{"compound": "tetragonal LaPd2B2C", "space_group": "I4/mmm, #139", "method": "r2SCAN meta-GGA", "volume of the conventional unit cell (Z = 2) [Å³]": 161.4}
{"compound": "orthorhombic NbCo6Al5", "space_group": "Cmmm, #65", "method": "SevenNet-l3i5 (machine-learned potential)", "volume of the conventional unit cell (Z = 2) [Å³]": 293.5}
{"compound": "LaCo2SbAs", "space_group": "Fmm2", "method": "HSE12s", "remark": "doubtful: it relaxed to a cell whose proportions differ from the given one's by over 8%", "volume of the conventional unit cell [Å³]": 424.5, "number of formula units Z": 4, "volume per atom [Å³]": 21.22}
{"compound": "TaVGe", "space_group": "P-62m", "method": "r2SCAN meta-GGA", "volume of the conventional unit cell (9 atoms) [Å³]": 138.2}